Compound & Symmetry & Theory & Result \\
\hline
FeAl$_2$TeO$_8$ & Cmmm & r2SCAN+U & principal component of the electric field gradient at the iron site 10.8 ×10²¹ V/m²; iron electric field gradient (EFG) asymmetry parameter 0.36; principal component of the electric field gradient at the aluminum site 1.60 ×10²¹ V/m²; aluminum electric field gradient (EFG) asymmetry parameter 0.62; modulus of the aluminum nuclear quadrupole coupling e²Qq/h 5.68 MHz; highest Al NQR frequency 1.60 MHz \\
In2Ga4Bi & P2/m & DFT (r2SCAN) & principal component of the electric field gradient at the indium site 4.36 ×10²¹ V/m²; indium electric field gradient (EFG) asymmetry parameter 0.88; modulus of the indium nuclear quadrupole coupling e²Qq/h 81.4 MHz; highest In NQR frequency 12.7 MHz; principal component of the electric field gradient at the bismuth site 22.7 ×10²¹ V/m²; bismuth electric field gradient (EFG) asymmetry parameter 0.70 \\
ordered NaGa$_{0.5}$Al$_{0.5}$Se$_2$ & I$\bar{4}$ & r2SCAN+rVV10 & principal component of the electric field gradient at the gallium site 3.07 ×10²¹ V/m²; gallium electric field gradient (EFG) asymmetry parameter 0.00; modulus of the gallium nuclear quadrupole coupling e²Qq/h 12.7 MHz; highest Ga NQR frequency 6.35 MHz; principal component of the electric field gradient at the aluminum site 1.44 ×10²¹ V/m²; aluminum electric field gradient (EFG) asymmetry parameter 0.00 \\
Sr$_2$In$_2$Al & C2/m & DFT (r2SCAN) & principal component of the electric field gradient at the aluminum site 0.74 ×10²¹ V/m²; aluminum electric field gradient (EFG) asymmetry parameter 0.17; modulus of the aluminum nuclear quadrupole coupling e²Qq/h 2.61 MHz; highest Al NQR frequency 0.779 MHz \\
La$_4$SnCBi & Cmcm & DFT (r2SCAN) & principal component of the electric field gradient at the tin site -7.81 ×10²¹ V/m²; tin electric field gradient (EFG) asymmetry parameter 0.15; principal component of the electric field gradient at the carbon site 1.41 ×10²¹ V/m²; carbon electric field gradient (EFG) asymmetry parameter 0.02; principal component of the electric field gradient at the bismuth site -13.9 ×10²¹ V/m²; bismuth electric field gradient (EFG) asymmetry parameter 0.77 \\
Na4H3Cl & R-3m & DFT (r2SCAN) & principal component of the electric field gradient at the chlorine site 4.28 ×10²¹ V/m²; chlorine electric field gradient (EFG) asymmetry parameter 0.00; modulus of the chlorine nuclear quadrupole coupling e²Qq/h 8.46 MHz; highest Cl NQR frequency 4.23 MHz \\
SrFe2Al9 & P6/mmm & DFT (r2SCAN) & principal component of the electric field gradient at the strontium site -1.82 ×10²¹ V/m²; strontium electric field gradient (EFG) asymmetry parameter 0.00; modulus of the strontium nuclear quadrupole coupling e²Qq/h 13.4 MHz; highest Sr NQR frequency 2.24 MHz; principal component of the electric field gradient at the iron site 2.39 ×10²¹ V/m²; iron electric field gradient (EFG) asymmetry parameter 0.00 \\
RbZnCl3 & Cmc21 & r2SCAN+rVV10 & principal component of the electric field gradient at the rubidium site 2.66 ×10²¹ V/m²; rubidium electric field gradient (EFG) asymmetry parameter 0.19; modulus of the rubidium nuclear quadrupole coupling e²Qq/h 8.59 MHz; highest Rb NQR frequency 4.32 MHz; principal component of the electric field gradient at the zinc site -4.47 ×10²¹ V/m²; zinc electric field gradient (EFG) asymmetry parameter 0.32 \\
C$_{16}$H$_{24}$Mn$_2$N$_2$O$_{10}$ & P$\bar{1}$ & r2SCAN+rVV10 & principal component of the electric field gradient at the nitrogen site -7.85 ×10²¹ V/m²; nitrogen electric field gradient (EFG) asymmetry parameter 0.06; modulus of the nitrogen nuclear quadrupole coupling e²Qq/h 3.88 MHz; highest N NQR frequency 2.97 MHz; principal component of the electric field gradient at the manganese site 5.88 ×10²¹ V/m²; manganese electric field gradient (EFG) asymmetry parameter 0.08 \\
Sc$_4$Rh$_3$Al$_{16}$ & P4/mmm & DFT (r2SCAN) & principal component of the electric field gradient at the scandium site 1.17 ×10²¹ V/m²; scandium electric field gradient (EFG) asymmetry parameter 0.58; modulus of the scandium nuclear quadrupole coupling e²Qq/h 6.23 MHz; highest Sc NQR frequency 1.29 MHz \\
NaSr$_2$PuTe$_4$ & P2/m & r2SCAN+rVV10 & principal component of the electric field gradient at the sodium site 0.117 ×10²¹ V/m²; sodium electric field gradient (EFG) asymmetry parameter 0.18; modulus of the sodium nuclear quadrupole coupling e²Qq/h 0.294 MHz; highest Na NQR frequency 0.148 MHz \\
Ba$_2$Zn$_2$As$_2$O & C2/m & DFT (r2SCAN) & principal component of the electric field gradient at the barium site -3.87 ×10²¹ V/m²; barium electric field gradient (EFG) asymmetry parameter 0.71; modulus of the barium nuclear quadrupole coupling e²Qq/h 22.1 MHz; highest Ba NQR frequency 11.9 MHz; principal component of the electric field gradient at the zinc site -2.68 ×10²¹ V/m²; zinc electric field gradient (EFG) asymmetry parameter 0.80 \\
CuPd$_2$Br$_6$ & C2/c & r2SCAN+U+rVV10 & principal component of the electric field gradient at the copper site -5.00 ×10²¹ V/m²; copper electric field gradient (EFG) asymmetry parameter 0.01; modulus of the copper nuclear quadrupole coupling e²Qq/h 26.6 MHz; highest Cu NQR frequency 13.3 MHz \\
CaZn6Ga6 & Immm & DFT (r2SCAN) & principal component of the electric field gradient at the calcium site 0.03 ×10²¹ V/m² \\
Mg$_3$Pd$_2$Ag$_3$ & P$\bar{6}$2m & DFT (r2SCAN) & principal component of the electric field gradient at the magnesium site 1.18 ×10²¹ V/m²; magnesium electric field gradient (EFG) asymmetry parameter 0.80; modulus of the magnesium nuclear quadrupole coupling e²Qq/h 5.69 MHz; highest Mg NQR frequency 1.55 MHz; principal component of the electric field gradient at the palladium site -1.57 ×10²¹ V/m²; palladium electric field gradient (EFG) asymmetry parameter 0.00 \\
La$_4$RhGe & P2$_1$/m & DFT (r2SCAN) & principal component of the electric field gradient at the rhodium site 9.96 ×10²¹ V/m²; rhodium electric field gradient (EFG) asymmetry parameter 0.90; principal component of the electric field gradient at the germanium site -5.35 ×10²¹ V/m²; germanium electric field gradient (EFG) asymmetry parameter 0.19; modulus of the germanium nuclear quadrupole coupling e²Qq/h 25.3 MHz; highest Ge NQR frequency 4.21 MHz \\